Calculated properties

| Compound | Symmetry | Method | Result |
|---|---|---|---|
| BaLa₂Te₄ | Pnma, no. 62 | r2SCAN+rVV10 | volume of the conventional unit cell 1050 Å³; number of atoms in the cell 28 |
| NaLaOSe | R3m, no. 160 | DFT-PBE | unit cell volume (hexagonal axes) 271.5 Å³; number of atoms in the cell 12 |
| rock-salt lithium bromide | - | rSCAN | unit cell volume 165.2 Å³; number of atoms in the cell 8; volume per atom 20.65 Å³ |
| Zr₂GeO₆ | P3̄m1, no. 164 | rigid-ion Morse (force field) | unit cell volume (9 atoms) 93.44 Å³ |
| 3R-copper aluminum oxide | - | DFT (LDA) | conventional cell volume (hexagonal axes) 115.9 Å³; number of formula units Z 3; volume per atom 9.656 Å³ |
| LiCoAs | P4/nmm | DFT-PBEsol | unit cell volume 82.50 Å³; number of formula units Z 2 |
| Sr₄Mn₇As₆Se₂ | Cm, no. 8 | r2SCAN+rVV10 | cell volume V (38 atoms) 910.9 Å³; volume per atom 23.97 Å³ |
| CsCl-type LiMg | - | DFT-r2SCAN | volume of the conventional unit cell 40.38 Å³; number of formula units Z 1 |
| Rh₄NiPt₃Ge₄ | P4̄3m, no. 215 | PET-OMat-S (machine-learned potential) | cell volume (Z = 1) 191.2 Å³ |
| SnGe2SiTe8 | P-4 | DFT-r2SCAN | volume of the unit cell 443.0 Å³; number of formula units Z 1 |
| TmAuAl₂ | Cmcm, no. 63 | DFT-r2SCAN | cell volume V 300.6 Å³; number of formula units Z 4 |
| arsenic triselenide | P3̄m1, no. 164 | HSE06+D3(BJ) | unit-cell volume 109.4 Å³; number of atoms in the cell 5; volume per atom 21.88 Å³ |
| Ca₂ScTaO₆ | Fm3̄m, no. 225 | DFT-r2SCAN | volume of the conventional unit cell 516.4 Å³; number of formula units Z 4; volume per atom 12.91 Å³ |
| VHf₂NbO₈ | I4̄, no. 82 | DFT-r2SCAN | cell volume (24 atoms) 257.5 Å³; volume per atom 10.73 Å³ |
| indium(I) chloride | I4/mmm, no. 139 | DFT (LDA) | unit cell volume 240.2 Å³; number of formula units Z 4; volume per atom 30.03 Å³ |
| EuPd | Cmcm, no. 63 | DFT-PBEsol | unit cell volume (Z = 4) 187.5 Å³; volume per atom 23.44 Å³ |